Computed values

At the r2SCAN level, Pt₂CuAl₅ [Pm, no. 6] shows a unit cell volume of 116.7 Å³ and a number of atoms in the cell of 8.
At the PBE level, Be₃ZnO₃Se [Pm, no. 6] shows a cell volume V of 89.96 Å³, a number of formula units Z of 1 and a volume per atom of 11.24 Å³.
According to r2SCAN-L, MnAuCoGe [F-43m, no. 216] has a unit cell volume of 240.9 Å³, a number of formula units Z of 4 and a volume per atom of 15.05 Å³.
At the r2SCAN level, Na₂Ca₄(O₂)₅ [P2₁/c, no. 14] shows a unit-cell volume (Z = 2) of 399.0 Å³ and a volume per atom of 12.47 Å³.
At the r2SCAN level, Cs₈Hf₂Zr₂Ti₁₁GeO₃₅Te [P1, no. 1] shows a volume of the conventional unit cell (Z = 1) of 1106 Å³ and a volume per atom of 18.43 Å³.
At the PBEsol level, Pt [Fm-3m, no. 225] shows a cell volume V of 60.09 Å³, a number of atoms in the cell of 4 and a volume per atom of 15.02 Å³.
At the PBEsol level, Ti₅Ga₃ [Cmmm, no. 65] shows a unit-cell volume (Z = 2) of 247.7 Å³ and a volume per atom of 15.48 Å³.
According to SevenNet-0 (machine-learned potential), Zr₃ZnO [Cmcm, no. 63] has a unit-cell volume (Z = 4) of 331.6 Å³ and a volume per atom of 16.58 Å³.
At the SevenNet-0 (machine-learned potential) level, Fe₄Pd₃Ni [C2/m, no. 12] shows a volume of the conventional unit cell (16 atoms) of 206.3 Å³.
According to vdW-DF, Au₃Ag [I4/mmm, no. 139] has a unit cell volume of 154.6 Å³ and a number of formula units Z of 2.
At the PBEsol level, CrTi₂TaN₄ [P2/m, no. 10] shows a volume of the conventional unit cell (8 atoms) of 75.25 Å³.
At the r2SCAN level, Os₂VSi [Fm-3m, no. 225] shows a volume of the conventional unit cell of 209.3 Å³ and a number of formula units Z of 4.
According to r2SCAN, TiTaAl2 [C2/m] has a cell volume V (24 atoms) of 389.9 Å³.
At the PBEsol level, Au₂AgZn [R-3m, no. 166] shows a unit cell volume (hexagonal axes) of 194.9 Å³, a number of formula units Z of 3 and a volume per atom of 16.24 Å³.
According to SOGGA, Fe7TlN2 [P4/mmm] has a unit cell volume of 106.9 Å³, a number of formula units Z of 1 and a volume per atom of 10.69 Å³.
At the r2SCAN level, Ni₅CoS₈ [F-43m, no. 216] shows a unit cell volume of 847.8 Å³ and a number of atoms in the cell of 56.